Calculated properties

[r2SCAN+rVV10 shifted to the HSE06 gap] K3CrPu2Te6 [C2/m, No. 12]: refractive index n for 589 nm light polarised at 7° to the c axis = 2.57, n(589 nm) nearly ⊥ bc = 2.72, n (E ∥ b, λ = 589 nm) = 2.93
[r2SCAN+U shifted to the HSE06 gap] NaNi4(PO4)3 [Pnnm, No. 58]: refractive index along the a axis at 589 nm = 1.73, n (E ∥ b, λ = 589 nm) = 1.71, refractive index along the c axis at 589 nm = 1.72
[r2SCAN shifted to the HSE06 gap] Hg2SnF8 [C2/m, No. 12]: n (E ∥ b, λ = 589 nm) = 1.61, refractive index n for 589 nm light polarised at 44° to the c axis = 1.67, n (λ = 589 nm, E at 25° to a) = 1.68
[r2SCAN+rVV10 shifted to the HSE06 gap] KAgPuSe3 [Cmcm, No. 63]: refractive index along the a axis at 589 nm = 2.38, n (E ∥ b, λ = 589 nm) = 2.63, refractive index along the c axis at 589 nm = 2.33
[r2SCAN+rVV10 shifted to the HSE06 gap] 4H-SnS2: ordinary index no at 589 nm (E ⊥ c) = 2.86, refractive index along the c axis at 589 nm = 2.76; vs observed: SnS2 (P-3m1): refractive index 2.85 (in the basal plane), refractive index 2.16 (along c)
[r2SCAN shifted to the HSE06 gap] Cu3PSe3S [Cm, No. 8]: n (λ = 589 nm, E at 15° to a) = 3.33, n (E ∥ b, λ = 589 nm) = 3.51, refractive index n for 589 nm light polarised at 21° to the c axis = 4.00
[r2SCAN+U shifted to the HSE06 gap] In3VO6 [R-3, No. 148]: ordinary index no at 589 nm (E ⊥ c) = 2.14, refractive index along the c axis at 589 nm = 2.07
[r2SCAN+rVV10 shifted to the HSE06 gap] C6H16Cl2N2 [P21/c]: n (E ∥ b, λ = 589 nm) = 1.61, refractive index at 589 nm for light polarized nearly perpendicular to the ab plane = 1.61, n (λ = 589 nm, E at 5° to a) = 1.62
[r2SCAN+rVV10 shifted to the HSE06 gap] Tl2HfI2Cl4 [C2/m, No. 12]: n (λ = 589 nm, E at 18° to a) = 2.21, n (E ∥ b, λ = 589 nm) = 2.24, refractive index n for 589 nm light polarised at 15° to the c axis = 2.27
[r2SCAN shifted to the HSE06 gap] LaCuW2O8 [P-1, No. 2]: refractive index n for 589 nm light polarised at 32° to the c axis = 2.17, refractive index at 589 nm in a direction 19° from the b axis = 2.33, n (λ = 589 nm, E at 22° to a) = 2.43
[r2SCAN+U shifted to the HSE06 gap] MnCmO4 [I41/amd, No. 141]: ordinary index no at 589 nm (E ⊥ c) = 2.33, refractive index along the c axis at 589 nm = 2.48
[r2SCAN+rVV10 shifted to the HSE06 gap] C13H10FNO4S [Pc]: refractive index n for 589 nm light polarised at 21° to the c axis = 1.68, n (E ∥ b, λ = 589 nm) = 1.83, n (λ = 589 nm, E at 20° to a) = 2.07
[r2SCAN+U shifted to the HSE06 gap] NbV5(PO4)6 [P1, No. 1]: n (λ = 589 nm, E at 56° to a) = 1.91, refractive index at 589 nm in a direction 58° from the b axis = 1.95, refractive index at 589 nm in a direction 35° from the b axis = 2.20
[r2SCAN shifted to the HSE06 gap] Na2GeIr2S6 [C2/m, No. 12]: index of refraction at 589 nm for light polarized perpendicular to the ab-plane = 2.56, n (E ∥ b, λ = 589 nm) = 3.30, refractive index along the a axis at 589 nm = 3.34
[r2SCAN shifted to the HSE06 gap] PbMgCdO4 [Imma]: refractive index along the a axis at 589 nm = 2.29, n (E ∥ b, λ = 589 nm) = 2.31, refractive index along the c axis at 589 nm = 2.33
[r2SCAN+rVV10 shifted to the HSE06 gap] Na2LiIBr6 [P1]: n (λ = 589 nm, E at 59° to a) = 1.69, refractive index n for 589 nm light polarised at 31° to the c axis = 2.77, n (λ = 589 nm, E at 44° to a) = 3.28